Simulation summary

tetragonal Al<sub>2</sub>AsP [P-4m2], (3,3) superlattice
functional: PET-OMAD-S (machine-learned potential)
direction-averaged lattice contribution to the thermal conductivity at 300 K: 33.73 W/m-K
lattice contribution to the thermal conductivity normal to the c axis at 300 K: 39.06 W/m-K
phonon thermal conductivity along the c-axis at 300 K: 23.06 W/m-K
lattice thermal conductivity (κ<sub>xx</sub> + κ<sub>yy</sub> + κ<sub>zz</sub>)/3 at 300 K with one isotope per element: 33.73 W/m-K

6H-SiC, +0.8% [0001] uniaxial strain
functional: PET-OMAD-S (machine-learned potential)
direction-averaged lattice contribution to the thermal conductivity at 300 K: 343.4 W/m-K
lattice contribution to the thermal conductivity normal to the c axis at 300 K: 386.4 W/m-K
phonon thermal conductivity along the c-axis at 300 K: 257.4 W/m-K
lattice thermal conductivity (κ<sub>xx</sub> + κ<sub>yy</sub> + κ<sub>zz</sub>)/3 at 300 K with one isotope per element: 386.5 W/m-K
experiment: unstrained SiC (6H, P63mc): thermal conductivity 4.9 W/(cm K) (298 K), thermal conductivity 490 W/(m K) (single crystal, in the basal plane, 300 K, high purity), thermal conductivity 273 W/(m K) (single crystal, along c, 300 K, semi-insulating)